First-principles data

| formula | symmetry | method | result |
|---|---|---|---|
| Ni-Al compound Ni$_7$Al | #139 | DFT-PBEsol | conventional cell volume 169.9 Å³; number of formula units Z 2 |
| AlTe (aluminum telluride) | #194 | r2SCAN+rVV10 | conventional cell volume 250.9 Å³; number of atoms in the cell 8 |
| BaSrO2 | P4/mmm | DFT-PBEsol | conventional cell volume (4 atoms) 75.53 Å³ |
| Li5Nb5Rh5Tl2In3 | R3m | r2SCAN+rVV10 | conventional cell volume (hexagonal axes, Z = 3) 941.4 Å³ |
| Y$_4$InGa$_3$Se$_2$ (yttrium indium gallium selenide) | #6 | DFT (r2SCAN) | conventional cell volume 232.7 Å³; number of formula units Z 1 |
| Co2SiO5 | Cmc21 | PBE+U | conventional cell volume 366.4 Å³; number of atoms in the cell 32 |
| SiO$_2$ | #20 | non-SCC DFTB (tight binding) | conventional cell volume (24 atoms) 333.7 Å³ |
| CuInO$_2$ (copper indium oxide) | #99 | DFT-PBE | conventional cell volume 53.42 Å³; number of atoms in the cell 4 |
| Ga$_2$AlAs$_3$ (gallium aluminum arsenide) | #156 | DFT-PBEsol | conventional cell volume 138.0 Å³; number of formula units Z 1; volume per atom 23.01 Å³ |
| HfZr7 | P-6m2 | DFT (r2SCAN) | conventional cell volume (8 atoms) 187.0 Å³; volume per atom 23.38 Å³ |
| ReO$_3$ (rhenium oxide) | #182 | PET-OMat-S (machine-learned potential) | conventional cell volume 94.20 Å³; number of formula units Z 2 |
| Ti4Au2Ga5 | P2/m | DFT (r2SCAN) | conventional cell volume 178.3 Å³; number of formula units Z 1; volume per atom 16.21 Å³ |
| Pt-Cu compound Pt$_{27}$Cu$_5$ | #123 | DFT (r2SCAN) | conventional cell volume 472.3 Å³; number of formula units Z 1 |
| TiTaSi2 | R-3m | DFT-PBE | conventional cell volume (hexagonal axes, Z = 3) 201.1 Å³ |
| InGaSb2 | Cm | MACE-MPA-0 (machine-learned potential) | conventional cell volume 211.7 Å³; number of atoms in the cell 8; volume per atom 26.46 Å³ |
| Hf$_3$GeN | #63 | PET-MAD-S 1.6 (machine-learned potential) | conventional cell volume 321.7 Å³; number of formula units Z 4 |